Calculated properties

(102)-oriented Ge₃Si surface in I4̄2d
functional: the study of adsorption in HSE06 (starting from r2SCAN's structures)
oxygen adsorption energy calculated with the HSE06 hybrid functional: -0.13 eV